Calculated properties

We ran PET-OMat-S (machine-learned potential) on barium disulfide (Cmcm, No. 63) and found that its unit cell volume is 403.9 Å³ and its number of atoms in the cell is 12.
When VRbCl3 (P6_3/mmc, No. 194) is calculated with HSE06+D3, the volume of the conventional unit cell (Z = 2) is 245.4 Å³.
When Sn3Ca2BaO9 (P4/mmm, No. 123) is calculated with optB88-vdW, the volume of the conventional unit cell is 209.8 Å³, the number of formula units Z is 1 and the volume per atom is 13.98 Å³.
We ran DFT-LDA on Hg2CdMg3S6 (C2/m, No. 12) and found that its volume of the unit cell (Z = 2) is 548.1 Å³.
When YSbOSe2 (C2/m, No. 12) is calculated with r2SCAN meta-GGA, the volume of the conventional unit cell (20 atoms) is 460.0 Å³.
We ran GGA-PBE on Mg3B2O2 (R-3m, No. 166) and found that its unit-cell volume (hexagonal axes, Z = 3) is 203.9 Å³.
When Zn3Mg3Se5Te (P3m1, No. 156) is calculated with GGA-PBEsol, the unit cell volume (12 atoms) is 302.4 Å³ and the volume per atom is 25.20 Å³.
When MnCrF5 (C2/c) is calculated with GGA-PBE, the unit cell volume is 373.2 Å³, the number of formula units Z is 4 and the volume per atom is 13.33 Å³.
When Fe4YSr3O12 (Amm2, No. 38) is calculated with r2SCAN+U, the volume of the unit cell is 485.2 Å³ and the number of formula units Z is 2.
When Ga2InPSbAs (P1, No. 1) is calculated with GGA-PBEsol, the unit cell volume (Z = 1) is 152.0 Å³.
We ran PET-OMat-S+D3(BJ) (machine-learned potential) on Ga2B2AsPSb2 (C2, No. 5) and found that its unit cell volume (16 atoms) is 310.7 Å³ and its volume per atom is 19.42 Å³.
When NbHf2Se3Te3 (P3m1, No. 156) is calculated with rev-vdW-DF2, the volume of the conventional unit cell is 234.4 Å³ and the number of atoms in the cell is 9.
When ZnNbI4 (C2/m, No. 12) is calculated with r2SCAN+rVV10, the unit cell volume is 379.0 Å³, the number of atoms in the cell is 12 and the volume per atom is 31.58 Å³.
We ran HSE06 hybrid DFT on Ga2RuV5 (P-4m2, No. 115) and found that its volume of the unit cell is 105.2 Å³ and its number of atoms in the cell is 8.
When Sn3SrTe4 (Pm-3m, No. 221) is calculated with GGA-PBE, the unit cell volume is 274.5 Å³ and the number of atoms in the cell is 8.
We ran GFN1-xTB (tight binding) on copper diiodide (P4/mmm, No. 123) and found that its cell volume V (Z = 1) is 111.6 Å³ and its volume per atom is 37.21 Å³.
We ran r2SCAN meta-GGA on In2Sc (I4_1/amd, No. 141) and found that its volume of the conventional unit cell is 542.9 Å³ and its number of atoms in the cell is 24.
We ran BEEF-vdW on CdNi2AgSc4 (R-3m, No. 166) and found that its cell volume (hexagonal axes) is 451.5 Å³ and its number of formula units Z is 3.
We ran GGA-PBEsol on Zn3MgO4 (Cm, No. 8) and found that its unit-cell volume is 189.7 Å³ and its number of formula units Z is 2.
When Ru2MoW (P4/mmm, No. 123) is calculated with r2SCAN meta-GGA, the volume of the unit cell is 58.59 Å³ and the number of formula units Z is 1.
When Zr2VCN2 (Imm2, No. 44) is calculated with TM, the unit cell volume (Z = 2) is 135.0 Å³ and the volume per atom is 11.25 Å³.
We ran r2SCAN+rVV10 on Sc3CI5 (P-1) and found that its cell volume V (Z = 2) is 540.7 Å³ and its volume per atom is 30.04 Å³.
We ran GGA-PBEsol on In4Se3S (Pm-3m, No. 221) and found that its volume of the conventional unit cell (8 atoms) is 191.4 Å³.
When BaPbCl (R-3m) is calculated with rev-vdW-DF2, the unit cell volume (hexagonal axes, Z = 6) is 627.6 Å³ and the volume per atom is 34.87 Å³.